Computed values

* tetragonal AgZn2AlTe4 [I-42m], H interstitial defect: hybrid DFT (HSE06) transition level (+/-) above E_v 0.97 eV, transition level (+/-) below E_c 1.11 eV
* monoclinic Bi14Mo5O36 [C2], native O interstitial: r²SCAN with HSE06 band edges (remark: further charges may be stable) transition level (0/2-) above E_v 1.30 eV, transition level (0/2-) below E_c 2.34 eV
* Ru2Ge3 [Pbcn], Al on Ge's site, site 8d at 0.17 0.07 0.59: hybrid DFT (HSE06) acceptor level (0/-) above E_v 0.00 eV, acceptor level (0/-) below E_c 0.87 eV
* monoclinic SrSi7N10 [Pc], C atom occupying a N lattice site, 2a position with (x, y, z) = (0.63, 0.13, 0.3): r²SCAN with HSE06 band edges acceptor level (0/-) above E_v 1.78 eV, acceptor level (0/-) below E_c 3.55 eV
* tetragonal AgAl3As2Te2 [P-4m2], O atom occupying an As lattice site: r²SCAN+rVV10 with HSE06 band edges transition level (+/-) above E_v 0.49 eV, transition level (+/-) below E_c 1.04 eV
* glassy Al50N50 (at.%), Ni atom occupying an Al site, mean value for the sites sampled: hybrid DFT (HSE06) (remark: this method failed its lab check in oxides; a learned potential made the glass) acceptor level (0/-) above E_v 1.05 eV, acceptor level (0/-) below E_c 2.47 eV, double acceptor level (-/2-) above E_v 3.13 eV, double acceptor level (-/2-) below E_c 0.38 eV
* tetragonal HfSiO4 (hafnium silicate) [I4_1/amd], Al atom occupying a Si lattice site next to a B atom occupying a Si lattice site: PBE0 (remark: Al_Si–B_Si can rearrange into a lower defect) acceptor level (0/-) above E_v 1.72 eV, double acceptor level (-/2-) above E_v 1.84 eV
* TbPO4 [I41/amd], interstitial Tb: hybrid DFT (HSE06) (remark: 4f levels left out) transition level (3+/+) above E_v 4.04 eV, transition level (3+/+) below E_c 3.84 eV, transition level (+/-) above E_v 5.34 eV, transition level (+/-) below E_c 2.54 eV, transition level (-/3-) above E_v 6.36 eV
* Ca2SiSe4 [Pnma], interstitial Ca: hybrid DFT (HSE06) (remark: further charges may be stable) transition level (2+/0) above E_v 2.56 eV, transition level (2+/0) below E_c 0.90 eV
* NaZnPO4 [P21/c], interstitial H: DD-RSH-CAM transition level (+/-) above E_v 6.49 eV, transition level (+/-) below E_c 2.52 eV
* trigonal Mg2In2Se5 [P-3m1], Mg on the In site: r²SCAN+rVV10 with HSE06 band edges acceptor level (0/-) above E_v 0.47 eV, acceptor level (0/-) below E_c 0.98 eV
* chalcopyrite zinc silicon arsenide [I-42d], Li atom occupying a Zn lattice site: hybrid DFT (HSE06) acceptor level (0/-) above E_v 0.03 eV, acceptor level (0/-) below E_c 1.74 eV